| Crystal | Space group | Case | Functional | Result |
|---|---|---|---|---|
| NiPd5Se8 | F-43m | - | r²SCAN | ω_p 2.96 eV; RMS Fermi velocity 3.57 ×10⁵ m/s; product of resistivity and mean free path 20.9 ×10⁻¹⁶ Ω m² |
| Cu4ZnAl3 intermetallic | Pmma | neutral copper vacancy (V_Cu) (site 1 of 2), 32-atom cell | r²SCAN | mean outward relaxation of the nearest neighbours around the defect -0.032 Å; largest host-atom relaxation distance 0.186 Å |
| Al2TeSe | P-3m1 | - | LDA | enthalpy of formation -0.5 eV per atom |
| magnesium selenate | I-4 | +1.5% biaxial strain in the (001) plane | r²SCAN | frequency of the lowest Γ-point optical mode (negative values denote imaginary frequencies) 99.43 cm⁻¹; relative permittivity ε_r (electronic contribution, averaged over directions) 2.099; orientationally averaged refractive index in the long-wavelength limit 1.449; birefringence Δn (n_e − n_o) 0.000 |